First-principles data

Formula; Symmetry; System; Functional; Specific surface energy [J/m^2]
NdThCN; P4/nmm; (111) surface; r²SCAN; 1.04
CaNiIn5; P4/mmm; (112) surface, no spin; r²SCAN; 0.65